First-principles data

[r2SCAN meta-GGA] Hg2TeS (P-4m2): cell volume V = 122.8 Å³, number of atoms in the cell = 4
[GGA-PBEsol] zinc-blende NbN (F-43m): unit-cell volume (8 atoms) = 105.2 Å³
[r2SCAN+SOC] Sr2MgLi (P4mm): unit cell volume (Z = 1) = 149.7 Å³, volume per atom = 37.43 Å³
[r2SCAN+rVV10] trigonal MoWMgN4H2 (P3m1, no. 156): unit-cell volume (9 atoms) = 78.48 Å³
[r2SCAN meta-GGA] rhombohedral RhV3Sc2 (R-3m, no. 166): cell volume V (hexagonal axes, 18 atoms) = 294.1 Å³
[MACE-MPA-0 (machine-learned potential)] monoclinic Ga2PtRh3 (P2/m, no. 10): unit-cell volume = 86.11 Å³, number of formula units Z = 1
[r2SCAN+rVV10] Cd2ZnSe2S (Cmc21): unit cell volume = 601.0 Å³, number of formula units Z = 4, volume per atom = 25.04 Å³
[r2SCAN meta-GGA] rhombohedral BiLiS2 (R-3m, no. 166): unit cell volume (hexagonal axes) = 258.5 Å³, number of formula units Z = 3
[mBEEF] cubic PbIrV (F-43m, no. 216): cell volume (12 atoms) = 228.2 Å³
[SevenNet-l3i5+D3(BJ) (machine-learned potential)] monoclinic Sb3AsS6 (P2_1/m, no. 11): cell volume = 469.4 Å³, number of formula units Z = 2, volume per atom = 23.47 Å³
[PET-OMAD-S (machine-learned potential)] ScIn3N4 (Pm-3m): unit cell volume = 98.15 Å³, number of formula units Z = 1, volume per atom = 12.27 Å³
[r2SCAN+rVV10] K2ReI2Cl4 (I4/mmm): unit cell volume = 549.4 Å³, number of formula units Z = 2, volume per atom = 30.52 Å³
[HSE06 hybrid DFT] trigonal Pb3Cd3S2Se4 (P3m1, no. 156): cell volume V (Z = 1) = 390.5 Å³
[GGA-PBEsol] rhombohedral AuNi3Sb8 (R-3, no. 148): unit cell volume (hexagonal axes) = 756.9 Å³, number of atoms in the cell = 36, volume per atom = 21.03 Å³
[PBE+D3(BJ)] monoclinic SbGaSe2Te (C2/m, no. 12): volume of the unit cell = 507.7 Å³, number of atoms in the cell = 20, volume per atom = 25.38 Å³
[MACE-MPA-0 (machine-learned potential)] cubic Ru2Y2O7 (Fd-3m, no. 227): cell volume V = 1080 Å³, number of atoms in the cell = 88